AuKO8S2 [P-1, No. 2] was studied in DFT (r2SCAN), where its energy above the convex hull equals 0.0 meV/atom, its atomisation energy per atom equals 4.07 eV/atom, its mass density equals 4.20 g/cm^3 and its formation energy E_f calculated with spin–orbit coupling (SOC) equals -1.330 eV/atom. Na4Se4Sn [P-421c, No. 114] was studied in r2SCAN+rVV10, where its pressure derivative of the band gap equals 35.2 meV/GPa, its computed volume deformation potential of the band gap aV equals -0.86 eV, its computed direct band gap deformation potential ∂Eg,dir/∂ln V equals -0.86 eV and its hydrostatic bulk modulus equals 24.4 GPa. CoMn3Nb2 [P63/mmc, No. 194] was studied in DFT (r2SCAN), where its magnetic moment per atom equals 0.00 μB/atom. Cs2PbZnBr6 [Fm-3m] was studied in hybrid DFT (HSE06), where its computed smallest direct gap equals 3.43 eV, its bandgap calculated with spin–orbit coupling (SOC) equals 2.37 eV and its computed min. direct gap (incl. SOC) equals 3.18 eV. Ta3B4 on InAlAs2(110) was studied in r2SCAN with HSE06 band edges (remark: this method failed its lab check), where its Schottky barrier height for electrons equals 0.27 eV and its Schottky barrier height for holes equals 1.09 eV. Within r2SCAN+U, O6Ta2V [P-31m, No. 162] is found to have an elastic constant C11 of 334 GPa, an elastic constant C12 of 158 GPa, an elastic constant C13 of 70.7 GPa, an elastic constant C33 of 150 GPa, an elastic constant C44 of 70.1 GPa and an elastic constant C15 of -11.6 GPa. PPt2Te2 [P63/mmc, No. 194] was studied in r2SCAN+rVV10, where its imaginary dielectric function ε2 (interband only) at 0.5 eV equals 90, its imaginary dielectric function ε2 (interband only) at 0.75 eV equals 78, its imaginary dielectric function ε2 (interband only) at 1 eV equals 39, its imaginary dielectric function ε2 (interband only) at 1.25 eV equals 24, its imaginary dielectric function ε2 (interband only) at 1.5 eV equals 21 and its imaginary dielectric function ε2 (interband only) at 2 eV equals 23. Cl2La2Sn [R-3m, No. 166] was studied in LDA+SOC (remark: doubtful: the gap is so narrow that the bands may be crossed or inverted), where its computed minimum vertical band gap equals 0.350 eV. P vacancy migration in Dy2Mn12P7 [P-6, No. 174] (path: the easiest) was studied in r2SCAN on a learned potential's paths, where its activation barrier for hopping equals 0.42 eV. Within DFT (r2SCAN), monoclinic Li2O3Zr is found to have an electron Fröhlich parameter αe of 2.87, an electron polaron binding energy of 229 meV, an e⁻ polaron eff. mass of 1.5 mₑ and an effective longitudinal optical phonon frequency of 78 meV. Co3Pt [C2/m, No. 12] was studied in DFT (r2SCAN), where its optical reflectivity R at 450 nm equals 63 %, its optical reflectivity R at 550 nm equals 63 %, its optical reflectivity R at 633 nm equals 67 % and its optical reflectivity R at 650 nm equals 68 %. Within DFT (r2SCAN), CaMg2Ag4Zn [R-3m] is found to have a width of the energy range where the principal components of Re ε differ in sign of 0.00 eV and an average interband contribution to Im(ε) in the 800–2500 nm range of 35. Within r2SCAN+U+rVV10 shifted to the HSE06 gap, RbCdVCl6 [C2] is found to have a zero-frequency electronic refractive index of 1.71, a high-frequency dielectric constant of 2.93, a n(589 nm) of 1.75, a static electronic birefringence of 0.027, a refractive-index anisotropy at 589 nm of 0.031 and a reciprocal dispersive power of 29. Within hybrid DFT (HSE06), a Ru interstitial defect in amorphous Hf16.67Si16.67O66.67 (remark: this method missed its lab check; a learned potential made the glass; often inside a band) is found to have a standard deviation of the vertical +2 → +3 trap level above the valence band edge, taken over sites of 0.68 eV. CrSeBr [Pmmn] was studied in r2SCAN+rVV10, where its volume magnetization μ0M equals 0.49 T. BaGe4LaNi2 [Amm2, No. 38] was studied in DFT (r2SCAN), where its V/N equals 20.5 A^3/atom.